Rb2MoF6 in P-3m1 by r²SCAN+U -> electron occupation of the 4p subshell per rubidium atom 6.0, Rb 4p-band center vs. VBM (occupied states) -9.25 eV, electron occupation of the 4d subshell per molybdenum atom 3.4, Mo 4d-band center vs. VBM (occupied states) -3.90 eV, electron occupation of the 2p subshell per fluorine atom 5.6, F 2p-band center vs. VBM (occupied states) -4.09 eV
B2NSb in R3m, No. 160 by PET-OMat-S (machine-learned potential) (remark: without LO-TO splitting) -> highest phonon wavenumber at q = 0 (without LO–TO splitting) 1078 cm-1